- Hf10CuSb5 in I422: r2SCAN meta-GGA DOS at EF with SOC 0.49 per eV per atom
- Hf2Ir2Au in P4/mbm: r2SCAN meta-GGA DOS at EF with SOC 0.47 per eV per atom
- Sn4SbTe2Se in P2/m: r²SCAN+rVV10 DOS at EF with SOC 0.42 per eV per atom
- SrLa6Te8 in Fm-3m: r²SCAN+rVV10 DOS at EF with SOC 0.35 per eV per atom